When MgCu$_{2}$SnTe$_{4}$ in #111 is calculated with PBEsol, the cell volume V (8 atoms) is 234.7 Å³. When SiC in Ama2 is calculated with HSE06, the unit cell volume (Z = 8) is 176.3 Å³ and the volume per atom is 11.02 Å³. When RaBaPt2 in P-6m2 is calculated with PBEsol, the conventional cell volume (Z = 1) is 120.4 Å³. We ran HSE06+D3 on BaTe$_{2}$ (barium ditelluride) in #194 and found that its unit cell volume (Z = 2) is 275.8 Å³ and its volume per atom is 45.96 Å³. We ran PBEsol on YHfCu in P4/nmm and found that its unit-cell volume is 128.8 Å³ and its number of formula units Z is 2. When Mo$_{6}$RhPt in #123 is calculated with PBEsol, the volume of the conventional unit cell (8 atoms) is 119.9 Å³ and the volume per atom is 14.99 Å³. We ran r²SCAN on YScNiRu in #216 and found that its volume of the unit cell (16 atoms) is 283.0 Å³ and its volume per atom is 17.69 Å³. When Pt$_{5}$Pb$_{3}$ in #65 is calculated with HSE06, the volume of the unit cell (Z = 2) is 299.2 Å³. We ran PBE on rhombohedral perovskite lanthanum aluminate and found that its unit cell volume (hexagonal axes) is 335.6 Å³ and its number of formula units Z is 6. When Cd$_{3}$Zn$_{3}$S$_{2}$Se$_{4}$ in #6 is calculated with r²SCAN, the cell volume V (Z = 1) is 294.5 Å³. When NbMo$_{5}$ in #12 is calculated with r²SCAN, the cell volume (Z = 2) is 191.6 Å³. When Ba$_{2}$Lu$_{2}$O$_{4}$Te in #2 is calculated with PBE, the unit cell volume (Z = 2) is 404.5 Å³. We ran PBE on monoclinic Li$_{2}$MnO$_{3}$ and found that its conventional cell volume (24 atoms) is 202.6 Å³ and its volume per atom is 8.440 Å³. When Mg$_{2}$ScAs$_{2}$ in #164 is calculated with r²SCAN, the volume of the unit cell (Z = 1) is 103.9 Å³. When Sc$_{2}$O$_{3}$ (scandium oxide) in #167 is calculated with AM05, the unit cell volume (hexagonal axes, 30 atoms) is 346.9 Å³. We ran r²SCAN on RbC$_{8}$ (rubidium graphite) in #70 and found that its unit cell volume is 959.8 Å³ and its number of atoms in the cell is 72. We ran r²SCAN on Ba$_{2}$BiTaO$_{6}$ in #123 and found that its conventional cell volume (Z = 1) is 158.5 Å³. When Ba$_{3}$Rh$_{7}$B$_{6}$ in #22 is calculated with r²SCAN, the cell volume is 977.9 Å³, the number of atoms in the cell is 64 and the volume per atom is 15.28 Å³. When TiTa$_{2}$Cr in #123 is calculated with LDA, the volume of the unit cell (4 atoms) is 60.85 Å³. We ran r2SCANh on Mg$_{6}$VO$_{8}$ in #225 and found that its volume of the conventional unit cell (Z = 4) is 587.4 Å³. When Y3Co2Ni in P4/mmm is calculated with HISS, the conventional cell volume is 125.2 Å³ and the number of atoms in the cell is 6. We ran CHGNet 0.3.0 (machine-learned potential) on bixbyite indium oxide in #206 and found that its volume of the unit cell (Z = 16) is 1090 Å³. When MoCoGe in #189 is calculated with PBE, the unit cell volume (9 atoms) is 122.7 Å³ and the volume per atom is 13.63 Å³. We ran LDA on Nb$_{2}$W in #139 and found that its unit cell volume is 98.23 Å³ and its number of atoms in the cell is 6.